Zn2Ga5Sn (space group Immm) by r²SCAN => conventional cell volume (16 atoms) 296.2 Å³
rutile HfO2 by r²SCAN => conventional cell volume (6 atoms) 75.38 Å³
Ru6MoSi6 (space group P6/mmm) by PET-OMat-S (machine-learned potential) => volume of the conventional unit cell 186.0 Å³, number of formula units Z 1
LaBiAl2O6 (space group P-3m1) by PET-OMAD-S (machine-learned potential) (remark: doubtful: it relaxed to a cell whose proportions differ from the given one's by over 8%) => volume of the unit cell 130.3 Å³, number of formula units Z 1, volume per atom 13.03 Å³
LaMgSi2 (space group Cmmm) by r²SCAN => unit cell volume 346.6 Å³, number of atoms in the cell 16
In4SeS3 (space group Pm) by r2SCAN+rVV10 => unit cell volume (8 atoms) 195.0 Å³
ScTi3P2 (space group I4mm) by r²SCAN => unit-cell volume 187.9 Å³, number of formula units Z 2, volume per atom 15.66 Å³
InSnTe (space group R-3m) by rev-vdW-DF2 => unit cell volume (hexagonal axes) 659.5 Å³, number of atoms in the cell 18, volume per atom 36.64 Å³
Ca2Pt7GaP3 (space group I-4m2) by r²SCAN => volume of the conventional unit cell 435.5 Å³, number of formula units Z 2
Sn3GeSi10 (space group R3m) by GFN1-xTB (tight binding) => volume of the unit cell (hexagonal axes) 1015 Å³, number of formula units Z 3
GeTiO2Se (space group Pmm2) by revTPSS => cell volume V (Z = 1) 77.54 Å³
Al2AsSb (space group Cm) by GGA-PBEsol => unit cell volume 163.0 Å³, number of formula units Z 2
Sr2PoS (space group P4/mmm) by HSE => cell volume (4 atoms) 136.7 Å³, volume per atom 34.17 Å³
LiIrSe2 (space group P-3m1) by r²SCAN => volume of the unit cell 72.56 Å³, number of formula units Z 1
Ni3PtAl4 (space group Pmmm) by GGA-PBEsol => unit-cell volume (Z = 1) 99.60 Å³
MnNi12Sb3 (space group P4/mmm) by r²SCAN => cell volume V (Z = 1) 196.0 Å³
Cu3AgCd2Si2S8 (space group C2) by BLYP => cell volume V 692.7 Å³, number of atoms in the cell 32
Ge2Si (space group P-62m) by r²SCAN => unit-cell volume (Z = 3) 161.0 Å³
BeCdHgSe3 (space group Cm) by PET-OMAD-S+D3(BJ) (machine-learned potential) => conventional cell volume 277.3 Å³, number of formula units Z 2, volume per atom 23.11 Å³
SnGeTe2 (space group Cmcm) by r2SCAN+rVV10 => volume of the conventional unit cell 473.6 Å³, number of atoms in the cell 16
Mg6InSn (space group P4/mmm) by SevenNet-l3i5 (machine-learned potential) => volume of the unit cell 181.9 Å³, number of atoms in the cell 8
Ba3Zr2TiO9 (space group P4/mmm) by GGA-PBEsol => cell volume V 209.5 Å³, number of formula units Z 1
InAlNSb (space group P222_1) by HSE (remark: doubtful: it relaxed to a cell whose proportions differ from the given one's by over 8%) => cell volume 165.2 Å³, number of formula units Z 2
AuHg2BSe4 (space group I-4) by GGA-PBEsol => volume of the unit cell (Z = 2) 374.5 Å³